DFT results

Task: estimate the r2SCAN meta-GGA result for B₂NP (Pmn2₁).
Answer: ΔEf -0.36 eV/atom

Q: What does r2SCAN meta-GGA give for LHO (Ama2)?
A: The ΔEf is -3.79 eV/atom.